Computed values

r2SCAN gives Ba4Nb3O10 (space group I4/mmm) a √⟨u_c²⟩ of Ba at 298 K of 0.074 Å, a 298 K rms displacement ⟨u_⊥c²⟩^(1/2) of barium atoms of 0.080 Å, a √⟨u_c²⟩ of Nb at 298 K of 0.056 Å, a 298 K rms displacement ⟨u_⊥c²⟩^(1/2) of niobium atoms of 0.053 Å, a √⟨u_c²⟩ of O at 298 K of 0.078 Å and a 298 K rms displacement ⟨u_⊥c²⟩^(1/2) of oxygen atoms of 0.081 Å.